Simulation summary

CaSn₂Ge₂ [C2/m, no. 12] by GGA-PBEsol -> unit cell volume (Z = 2) 254.2 Å³, volume per atom 25.42 Å³
Ba₂Mg₄SbAsBi₂ [Cm, no. 8] by GGA-PBEsol -> unit cell volume 622.0 Å³, number of formula units Z 2, volume per atom 31.10 Å³
Y₄Cu₂LiAgC₂ [I4/mmm, no. 139] by GGA-PBEsol -> unit cell volume (20 atoms) 367.9 Å³
Sc₂SeS₂ [C2/c, no. 15] by r2SCAN+rVV10 -> unit cell volume (20 atoms) 439.2 Å³
SrCuSb [P6₃/mmc, no. 194] by vdW-DF2 -> unit cell volume (Z = 2) 173.4 Å³
TeO₃ [Pnma, no. 62] by GGA-PBE -> unit cell volume (Z = 4) 198.8 Å³
HfTaN2 [P4/mmm] by r²SCAN -> unit cell volume (4 atoms) 44.32 Å³
Hf₂TcPd [Fm3̄m, no. 225] by r²SCAN -> unit cell volume (Z = 4) 280.6 Å³
ReNiSn [F4̄3m, no. 216] by WC -> unit cell volume (Z = 4) 200.5 Å³
Ca₈BiAs₃O₂ [Amm2, no. 38] by r²SCAN -> unit cell volume 666.6 Å³, number of formula units Z 2
marcasite-type RuSb₂ by GGA-PBE -> unit cell volume (Z = 2) 130.8 Å³
IrPtSn₂ [P3̄m1, no. 164] by GGA-PBE -> unit cell volume 81.56 Å³, number of formula units Z 1
CuAgCdSnSSe₃ [P1, no. 1] by DFT-LDA -> unit cell volume 192.4 Å³, number of atoms in the cell 8
GeBiSbSe₄ [R3m, no. 160] by rev-vdW-DF2 -> unit cell volume (hexagonal axes, Z = 3) 558.5 Å³, volume per atom 26.59 Å³
ZrO2 [P-3m1] by r2SCAN+D4 -> unit cell volume 42.99 Å³, number of formula units Z 1
ZnTe [P6₃/mmc, no. 194] by AM05 -> unit cell volume 93.19 Å³, number of atoms in the cell 4